DFT results

crystal; symmetry; functional; result
Sn₂Cl₃F; #12; r²SCAN+rVV10; "calculated layer band gap 2.90 eV; calculated layer least direct gap 3.09 eV; calculated layer band gap with spin-orbit coupling 2.87 eV"
MnCrTe4; P2/m; r²SCAN+rVV10; calculated layer band gap 0.00 eV
MgS₂O₆F₂; #147; r²SCAN+rVV10; "calculated layer band gap 7.31 eV; calculated layer least direct gap 7.65 eV"
molybdenum oxide MoO₃; #11; r²SCAN+rVV10; "calculated layer band gap 2.21 eV; calculated layer least direct gap 3.11 eV"
niobium sulfide NbS₂; #194; HSE06; calculated layer band gap 0.69 eV
Zn(HSeO₃)₂·2H₂O; #14; HSE06; calculated layer band gap 6.07 eV
Cs₂B₁₂Br₁₂; #148; HSE06; calculated layer band gap 4.28 eV